Calculated properties

DFT-r2SCAN gives Li2AgTcF8 (space group Cmmm) a mean Bader atomic volume of lithium of 3.2 Å3, a mean Bader atomic volume of silver of 15.7 Å3, a mean Bader atomic volume of technetium of 10.2 Å3 and a mean Bader atomic volume of fluorine of 14.1 Å3.
DFT-r2SCAN predicts that Sc2PtGa3 (space group Pmm2) has a mean Bader atomic volume of scandium of 11.3 Å3, a mean Bader atomic volume of platinum of 24.7 Å3 and a mean Bader atomic volume of gallium of 19.4 Å3.
r2SCAN+rVV10 gives NH4CsI2 (space group I41/amd) a mean Bader atomic volume of cesium of 41.4 Å3, a mean Bader atomic volume of nitrogen of 16.5 Å3, a mean Bader atomic volume of hydrogen of 3.8 Å3 and a mean Bader atomic volume of iodine of 63.2 Å3.
r2SCAN+rVV10 gives C4H4BrCsN2O3 (space group P21/c) a mean Bader atomic volume of cesium of 36.7 Å3, a mean Bader atomic volume of carbon of 5.8 Å3, a mean Bader atomic volume of oxygen of 18.5 Å3, a mean Bader atomic volume of nitrogen of 14.0 Å3, a mean Bader atomic volume of hydrogen of 4.1 Å3 and a mean Bader atomic volume of bromine of 41.4 Å3.
DFT-r2SCAN gives K2U3O8(SeO3)2 (space group P-1) a mean Bader atomic volume of potassium of 20.2 Å3, a mean Bader atomic volume of uranium of 14.4 Å3, a mean Bader atomic volume of selenium of 17.8 Å3 and a mean Bader atomic volume of oxygen of 16.5 Å3.
DFT-r2SCAN gives TiMnB4 (space group P6/mmm) a mean Bader atomic volume of titanium of 8.2 Å3, a mean Bader atomic volume of manganese of 8.6 Å3 and a mean Bader atomic volume of boron of 8.1 Å3.
DFT-r2SCAN gives Zn6InGa6 (space group Immm) a mean Bader atomic volume of zinc of 14.9 Å3, a mean Bader atomic volume of indium of 22.2 Å3 and a mean Bader atomic volume of gallium of 18.3 Å3.
DFT-r2SCAN gives Y2Ir3CuSi4 (space group P-4m2) a mean Bader atomic volume of yttrium of 14.5 Å3, a mean Bader atomic volume of iridium of 25.2 Å3, a mean Bader atomic volume of copper of 13.6 Å3 and a mean Bader atomic volume of silicon of 11.7 Å3.
DFT-r2SCAN predicts that HfNiAl2 (space group Cmcm) has a mean Bader atomic volume of hafnium of 15.3 Å3, a mean Bader atomic volume of nickel of 24.4 Å3 and a mean Bader atomic volume of aluminum of 10.8 Å3.
r2SCAN+rVV10 predicts that Na2Mg3SnAs4 (space group Cm) has a mean Bader atomic volume of sodium of 10.0 Å3, a mean Bader atomic volume of magnesium of 6.9 Å3, a mean Bader atomic volume of tin of 24.8 Å3 and a mean Bader atomic volume of arsenic of 43.5 Å3.
DFT-r2SCAN predicts that Mg4Au2In (space group R-3m) has a mean Bader atomic volume of magnesium of 7.0 Å3, a mean Bader atomic volume of gold of 42.7 Å3 and a mean Bader atomic volume of indium of 28.1 Å3.
DFT-r2SCAN gives LaRhZn2 (space group Cmcm) a mean Bader atomic volume of lanthanum of 22.1 Å3, a mean Bader atomic volume of rhodium of 21.3 Å3 and a mean Bader atomic volume of zinc of 17.5 Å3.